First-principles data

tetragonal La8PdPt5 [I-4, no. 82] was studied in r²SCAN, where its worst-axis ρ0λ equals 31.4 ×10⁻¹⁶ Ω m².

Within r²SCAN, tetragonal CaLa2Pt4Ge3 [P-4m2, no. 115] is found to have a worst-axis ρ0λ of 24.5 ×10⁻¹⁶ Ω m².

Within r²SCAN, orthorhombic LaRu2Ga3 [Cmcm, no. 63] is found to have a worst-axis ρ0λ of 22.9 ×10⁻¹⁶ Ω m².

Within r²SCAN, costibite CoSbS is found to have a worst-axis ρ0λ of 691 ×10⁻¹⁶ Ω m².